Crystal & Space group & Case & Functional & Remark & Result \\
\hline
Li4Ca3Si2N6 & C2/m & electrons & HSE06 + SOC & - & maximum power factor divided by relaxation time at room temperature 5.9 ×10¹⁰ W/(m K² s); maximum power factor divided by relaxation time at 600 K 15 ×10¹⁰ W/(m K² s); maximum power factor divided by relaxation time at 900 K 26 ×10¹⁰ W/(m K² s) \\
monoclinic Pb$_{2}$ZrTiO$_{6}$ (PZT 50/50) & Cm, monoclinic & electron transport & HSE06 + SOC & - & maximum power factor divided by relaxation time at room temperature 8.4 ×10¹⁰ W/(m K² s); maximum power factor divided by relaxation time at 600 K 25 ×10¹⁰ W/(m K² s); maximum power factor divided by relaxation time at 900 K 40 ×10¹⁰ W/(m K² s) \\
monoclinic Bi$_{2}$Sn$_{4}$Se$_{7}$ & C2/m, monoclinic & p-type carriers & HSE06 + SOC & - & maximum power factor divided by relaxation time at room temperature 10 ×10¹⁰ W/(m K² s); maximum power factor divided by relaxation time at 600 K 10 ×10¹⁰ W/(m K² s); maximum power factor divided by relaxation time at 900 K 16 ×10¹⁰ W/(m K² s) \\
trigonal La$_{2}$O$_{2}$Se (lanthanum oxyselenide) & P$\bar{3}$m1, trigonal & electron transport & HSE06 + SOC & - & largest ratio of power factor to scattering time at room temperature with a thermopower of at least 100 μV/K in magnitude 7.6 ×10¹⁰ W/(m K² s) \\
Cu2ZnSnS4 & P-42m & electrons & HSE06 + SOC & - & maximum power factor divided by relaxation time at room temperature 3.3 ×10¹⁰ W/(m K² s); maximum power factor divided by relaxation time at 600 K 9.9 ×10¹⁰ W/(m K² s); maximum power factor divided by relaxation time at 900 K 18 ×10¹⁰ W/(m K² s) \\
orthorhombic NbOF$_{3}$ (niobium oxytrifluoride) & Cmcm, orthorhombic & electron transport & r²SCAN + SOC & - & maximum power factor divided by relaxation time at room temperature 14 ×10¹⁰ W/(m K² s); maximum power factor divided by relaxation time at 600 K 29 ×10¹⁰ W/(m K² s); maximum power factor divided by relaxation time at 900 K 42 ×10¹⁰ W/(m K² s) \\
PbFCl-type HoSF & - & p-type carriers & HSE06 & - & maximum power factor divided by relaxation time at room temperature 16 ×10¹⁰ W/(m K² s); maximum power factor divided by relaxation time at 600 K 34 ×10¹⁰ W/(m K² s); maximum power factor divided by relaxation time at 900 K 53 ×10¹⁰ W/(m K² s) \\
pyrite-type magnesium ditelluride & - & electron transport & r²SCAN + SOC & The undoped crystal's own electrons and holes change the coefficient by 10 μV/K or more up to 10¹⁸ per cm³ at 900 K, and the second set's often at heavier doping and lower temperature too. Those values hang on the gap, and on giving electrons and holes the same relaxation time. r2SCAN usually makes a gap too narrow. HSE06 gives these bands a gap of 1.73 eV & largest ratio of power factor to scattering time at room temperature with a thermopower of at least 100 μV/K in magnitude 2.5 ×10¹⁰ W/(m K² s) \\